Computed values

a-Zr<sub>0.6</sub>Mg<sub>0.4</sub>O<sub>1.6</sub> on GaN was studied in r2SCAN with hybrid band edges (remark: a learned potential made the glass), where its hole barrier equals 1.246 eV.
a largely disordered Cr<sub>3</sub>Ca gate electrode on a-HfO<sub>2</sub> was studied in r2SCAN with HSE06 band edges (remark: a learned potential made the glass; doubtful), where its hole barrier equals 4.432 eV.
crystalline CrW on amorphous Al2O3 was studied in r2SCAN with HSE06 band edges (remark: a learned potential made the glass; doubtful), where its hole barrier equals 4.313 eV.
Within r2SCAN with hybrid band edges, a-Ta<sub>0.9</sub>Lu<sub>0.1</sub>O<sub>2.4</sub> on GaN (remark: a learned potential made the glass) is found to have a hole barrier of 1.368 eV.
crystalline ReW on amorphous Al2O3 with 4.5 O/nm² between them was studied in r2SCAN with HSE06 band edges (remark: a learned potential made the glass; doubtful), where its hole barrier equals 3.66 eV.
Within r2SCAN with hybrid band edges, a-Hf<sub>0.8</sub>Al<sub>0.2</sub>O<sub>1.16</sub>N<sub>0.5</sub> on GaN (remark: a learned potential made the glass) is found to have a hole barrier of 0.17 eV.
a-Ga<sub>0.6</sub>Mg<sub>0.4</sub>O<sub>1.11</sub>N<sub>0.12</sub> on GaN was studied in r2SCAN with hybrid band edges (remark: a learned potential made the glass), where its hole barrier equals 0.775 eV.
Within r2SCAN+rVV10 with HSE06 band edges, ML BiOCl/Sc(10-10) (remark: the sheet didn't stay whole; this method failed a lab check: a barrier's change between two contacts, against spectra) is found to have a hole barrier of 2.75 eV.